Calculated properties

r²SCAN gives the (010) surface of ReHo2B6 [#55] (B termination above HoB and, on the other side, B termination above B) an averaged surface energy E_surf of 2.66 J m-2 and a half the trace of the mean surface stress tensor (tensile positive) of 0.9 N/m.

r²SCAN gives Ag2Sb2MnS6 [#12] an average DOS within approximately ±0.4 eV of the Fermi level of 0.362 states/eV per atom, a spin polarization ratio near the Fermi energy of 29.43 %, a Hill-averaged shear modulus G_H of 23.11 GPa, a Young's modulus (Voigt–Reuss–Hill average) of 60.95 GPa, a maximum spin magnetic moment on a single atom of 4.340 μ_B and a ν (Hill average) of 0.319.

LDA predicts that GaAl5P5As [#25] (remark: doubtful) has an electron effective mass m* of 0.32 m₀.

r²SCAN+rVV10 predicts that In3BF6 [#63] has an avg. Bader vol. (In) of 31.0 Å3, an avg. Bader vol. (B) of 1.0 Å3 and an avg. Bader vol. (F) of 15.4 Å3.

GLLB-SC gives MgHgSe2 [P-4m2] a calculated electronic band gap of 1.55 eV.

MN12-SX predicts that cubic Laves phase Cr2Ta has a calculated electronic band gap of 0.00 eV.

r²SCAN+rVV10 with HSE06 band edges predicts that HfNCl on Sb2Te3 has an E_c(HfNCl) - E_c(Sb2Te3) of 0.343 eV.

GGA-PBEsol gives NbHfAsP [#186] (remark: without LO-TO splitting) a highest-frequency Γ mode without LO–TO splitting of 414 1/cm.

r²SCAN+rVV10 predicts that RbSb2F7 [#14] has a hole eff. mass (b direction) of 1.1 m₀ and a hole effective mass along the c axis of 17 m₀.

HSE gives Cu2CsBrCl2 [#11] a calculated min. direct gap of 3.42 eV and a calculated E_g^SOC of 3.40 eV.

r²SCAN gives Au3Cu2Ti [#123] an unscreened Drude plasma frequency ħω_p of 5.98 eV, a lowest principal unscreened plasma frequency of 5.24 eV, a −Re(ε)/Im(ε) at a wavelength of 633 nm of 0.48, a solar-weighted absorptance of an optically thick sample of 32 %, a T_lum (film thickness 10 nm) of 28 % and a hyperbolic bandwidth of 0.00 eV.

r²SCAN predicts that Pb2TeO5 [#15] has a B/G of 2.28, a longitudinal sound velocity of 3.83 km s⁻¹, a v_t of 2.01 km s⁻¹, a Debye velocity of 2.25 km s⁻¹, a characteristic Debye temperature Θ of 273 K and a minimum lattice contribution to the thermal conductivity of 0.72 W/m·K.

r²SCAN+rVV10 predicts that SnAg2BaSe4 [#23] has a shear modulus of elasticity of 15.1 GPa, an elastic modulus (E) of 40.0 GPa, a Poisson's ratio σ of 0.32, a ρ_calc of 5.89 g/cc, a bulk modulus under hydrostatic loading of 34.6 GPa and a universal anisotropic index of 0.55. Experiment gives SnAg2BaSe4 (I222) a density of 5.941 g/cm³ (orthorhombic, calculated from X-ray cell).

r²SCAN predicts that Ir3Ni [#65] has an optical absorption per unit volume of a small spherical particle in water between 400 and 700 nm of 8.9 μm²/μm³ and an optical absorption per unit volume of a small spherical particle in water between 700 and 1350 nm of 2.1 μm²/μm³.

GGA-PBEsol gives ordered Ga0.5Al0.5As [#156] (+1% biaxial strain in the (0001) plane) a lowest Γ-point phonon frequency excluding acoustic modes (imaginary reported as negative) of 61.69 1/cm, a mean phonon thermal conductivity κ_ph at a temperature of 300 K of 33.33 W/m·K, a κ_ph(300 K) perpendicular to the c axis of 35.26 W/m·K and an isotropic average of the lattice thermal conductivity tensor at 300 K in the absence of isotopic disorder of 33.78 W/m·K. Experimentally, unstrained Ga0.5Al0.5As (alloy, F-43m) has a thermal conductivity of 11 W/(m K) (alloy).

r²SCAN+D3(BJ) predicts that 1T-hafnium disulfide [#164] has a lowest Γ-point phonon frequency excluding acoustic modes (imaginary reported as negative) of 159.4 1/cm, a mean phonon thermal conductivity κ_ph at a temperature of 300 K of 13.31 W/m·K, a κ_ph(300 K) perpendicular to the c axis of 18.49 W/m·K and an isotropic average of the lattice thermal conductivity tensor at 300 K in the absence of isotopic disorder of 13.41 W/m·K.

r²SCAN predicts that MnCrV2 [#123] has a V–Cr nearest-neighbor distance of 2.54 angstrom and a V–Mn nearest-neighbor distance of 2.55 angstrom.

r²SCAN gives YSiSe3 [P21/c] (at 300 K) a C_V per unit volume of 1.55 MJ/(m³ K) and a size of cubic forces relative to harmonic forces in per cent for classical thermal motion of 17.

r²SCAN gives PtV7 [#139] a lowest Γ-point phonon frequency excluding acoustic modes (imaginary reported as negative) of 138.8 1/cm.

r²SCAN+rVV10 gives a TaN(11-20) (P-62m)/orthorhombic InSbS3(001) junction a shortest nearest-neighbour distance across the interface of 2.24 angstrom.

r²SCAN+rVV10 predicts that HfKRbS3 [#15] has a calculated electronic band gap of 2.54 eV.

r²SCAN-L gives Pt2CoMo [#63] a net magnetization of 0.41 Bohr magnetons per atom.

r²SCAN gives AlZn3Ag4Ba2 [#115] an optical dielectric constant (real part, 633 nm) of -14 and an imaginary part of the dielectric function at 633 nm of 18.

r²SCAN+rVV10 predicts that SiAsPo3 [#148] has a V_zz at the As nucleus of 3.13 ×10²¹ V/m², an As-site field-gradient asymmetry parameter of 0.00, an unsigned quadrupole coupling constant (QCC) of As of 23.5 MHz, a frequency of the uppermost As NQR line of 11.8 MHz, a V_zz at the Si nucleus of -2.96 ×10²¹ V/m² and a Si-site field-gradient asymmetry parameter of 0.00.